DFT results

At the DFT-PBEsol level, TiTaSi2 in P4/mmm shows a unit cell volume of 58.77 Å³ and a number of formula units Z of 1.
According to DFT-r2SCAN, Pb4Hf2TiSnO12 in I4mm has a unit cell volume (40 atoms) of 547.5 Å³.
At the rVV10 level, NiPS3 in C2/m, No. 12 shows a unit cell volume (20 atoms) of 377.0 Å³ and a volume per atom of 18.85 Å³.
At the r²SCAN+rVV10 level, MgWN2 in R3m, No. 160 shows a unit cell volume (hexagonal axes) of 116.6 Å³ and a number of atoms in the cell of 12.
At the r²SCAN+rVV10 level, LiTl2ZnCl5 in Cmc2_1, No. 36 shows a cell volume V of 910.8 Å³, a number of formula units Z of 4 and a volume per atom of 25.30 Å³.
According to DFT-r2SCAN, MgAu2P4 in I41/a has a cell volume (Z = 4) of 620.8 Å³.
At the DFT-r2SCAN level, ScZr4Co5 in P4/mmm, No. 123 shows a unit cell volume (Z = 1) of 163.8 Å³.
According to DFT-PBEsol, Ba2ZnO3 in Immm, No. 71 has a conventional cell volume of 205.7 Å³, a number of formula units Z of 2 and a volume per atom of 17.14 Å³.
At the DFT-HSE06 level, CaGaN in P4_2/mmc, No. 131 shows a volume of the conventional unit cell (Z = 2) of 102.0 Å³ and a volume per atom of 17.00 Å³.
According to rev-vdW-DF2, PbSiC3 in R3m, No. 160 has a unit-cell volume (hexagonal axes, 30 atoms) of 377.9 Å³ and a volume per atom of 12.60 Å³.
At the r²SCAN+rVV10 level, C20H6F8N6O6 in P-1, No. 2 shows a unit-cell volume of 485.8 Å³ and a number of formula units Z of 1.
According to DFT-r2SCAN, RbKPdTeO5 in Pmmn, No. 59 has a cell volume V of 544.7 Å³ and a number of formula units Z of 4.